Computed values

Task: estimate the r2SCAN meta-GGA result for Zr4PdZn (P4/mmm).
Answer: cell volume V (6 atoms) 120.8 Å³ and volume per atom 20.13 Å³

Task: estimate the r2SCAN meta-GGA result for Th2Tc2FeCoSi4 (Ibam).
Answer: unit-cell volume 674.0 Å³, number of formula units Z 4 and volume per atom 16.85 Å³

Task: estimate the r2SCAN meta-GGA result for MgPdAl2 (Fm-3m).
Answer: unit cell volume 249.8 Å³, number of formula units Z 4 and volume per atom 15.61 Å³

Task: estimate the r2SCAN meta-GGA result for Mn4Al3Si5 (P4mm).
Answer: cell volume 165.5 Å³ and number of formula units Z 1